DFT results

[r²SCAN with HSE06 band edges] Tm2Ti2O7 in Fd-3m, Ti on Tm's site (remark: further charges may be stable): unpaired electrons outside 4f shells (charge +1) = 0.00, unpaired electrons outside 4f shells (charge 0) = 1, unpaired electrons outside 4f shells (charge -3) = 0.00
[HSE06 with spin–orbit coupling] GaAs/In₀.₄₃₇₅Al₀.₅₆₂₅As₀.₃₇₅P₀.₆₂₅ heterojunction on GaAs(001): electron barrier from the first layer into the second = 0.191 eV, hole barrier from the first layer into the second = 0.523 eV, calculated first layer's gap = 1.304 eV, calculated second layer's gap = 2.019 eV
[hybrid DFT (HSE06)] Al2O3 in R-3c, Cl migration by the vacancy mechanism, corundum, on O's site, paired with a vacancy of O, charge +3: migration barrier (in all three dimensions) = 2.24 eV, top of the highest hop in which the guest moves = 1.17 eV
[Boltzmann equation in r²SCAN] La₃Bi₂ThHO₃ in Pmm2, temperature: 300: mean lattice thermal conductivity at 300 K by the Boltzmann equation in r2SCAN = 4.75 W/(m K), lattice thermal conductivity in r2SCAN at 300 K in the worst direction = 2.20 W/(m K), ratio of the lattice thermal conductivity in r2SCAN at 300 K in the best direction to that in the worst = 2.8, mean width of the phonons, as a share of their frequency, in r2SCAN at 300 K = 1.4 %, share of the lattice thermal conductivity that is tunnelling between modes at 300 K by the Boltzmann equation in r2SCAN = 2.00 %
[r²SCAN with spin–orbit coupling] FePd₄PtP in P4/mmm: orbital moments (spins along c, Pd) = 0.009 μB, orbital moments (spins along a, Pd) = 0.006 μB
[DFT (r2SCAN)] VWB₄ in Pmmm: lattice constant a = 3.029 Å, lattice constant b = 3.124 Å, lattice constant c = 5.248 Å, density = 9.298 g/cm³, mean distance to the nearest neighbour = 1.930 Å, shortest distance from W to its first shell of neighbours = 2.355 Å
[DFT (r2SCAN)] MoPt₂GeSi₂ in Pmc2₁: plasma frequency = 3.54 eV, rms Fermi velocity = 6.17 ×10⁵ m/s, resistivity times mean free path = 25.4 ×10⁻¹⁶ Ω m², lowest plasma frequency = 2.40 eV, highest plasma frequency = 4.18 eV, resistivity times mean free path along best axis = 20.0 ×10⁻¹⁶ Ω m²
[HSE03] RuWO₅ in Pmma, (100) surface plane, 7.7 Å film: calculated band gap = 0.00 eV
[r²SCAN+U shifted to the HSE06 gap] LiVF₄ in P2/c: refractive index at 589 nm (at 42° from a) = 1.49, refractive index at 589 nm (along b) = 1.56, refractive index at 589 nm (at 44° from c) = 1.58
[DFT (r2SCAN)] Ir₂ZrAl in I4/mmm: reflectance (450 nm) = 50 %, reflectance (550 nm) = 47 %, reflectance (633 nm) = 52 %, reflectance (650 nm) = 54 %
[DFT (r2SCAN)] Pt₄Ga₃Al in R3: states at the Fermi level per eV per atom of its element (Pt 5d) = 0.16, states at the Fermi level per eV per atom of its element (Ga 4s) = 0.038, states at the Fermi level per eV per atom of its element (Ga 4p) = 0.17, states at the Fermi level per eV per atom of its element (Al 3p) = 0.16
[r²SCAN+U shifted to the HSE06 gap] Li₂CeCmMo₄O₁₆ in P4̄: refractive index at long wavelengths = 2.08, electronic permittivity = 4.33, refractive index at 589 nm = 2.14, birefringence at long wavelengths = 0.057, birefringence at 589 nm = 0.059, onset of direct absorption at 1 per μm = 2.91 eV